DFT results

Within r²SCAN+rVV10, trigonal Hf₃SnSe₇Te [P3m1, #156] is found to have a unit-cell volume of 315.7 Å³ and a number of atoms in the cell of 12.
Within hybrid DFT (HSE06), triclinic AgVCl₅ [P1̄, #2] is found to have a unit-cell volume of 408.5 Å³ and a number of atoms in the cell of 14.
rhombohedral Pd₃CuAu₂In₆ [R3̄, #148] was studied in DFT (r2SCAN), where its unit-cell volume (hexagonal axes) equals 747.1 Å³, its number of formula units Z equals 3 and its volume per atom equals 20.75 Å³.
rhombohedral Cs₈Au₄HBr₃ [R3̄m, #166] was studied in r²SCAN+rVV10, where its unit-cell volume (hexagonal axes, 48 atoms) equals 2158 Å³.
triclinic Ba₃AlN₃ [P1̄, #2] was studied in hybrid DFT (HSE06), where its unit-cell volume (14 atoms) equals 283.4 Å³ and its volume per atom equals 20.24 Å³.
Within BLYP, Cu2ZnSnS4 [I-4] is found to have a unit-cell volume (Z = 2) of 349.1 Å³.
tetragonal LiZn₂GaMg [I4̄m2, #119] was studied in hybrid DFT (HSE06), where its unit-cell volume (Z = 2) equals 193.8 Å³.
Within r²SCAN+rVV10, trigonal Li₂Mn₃Te₄ [P3̄m1, #164] is found to have a unit-cell volume of 469.1 Å³, a number of atoms in the cell of 18 and a volume per atom of 26.06 Å³.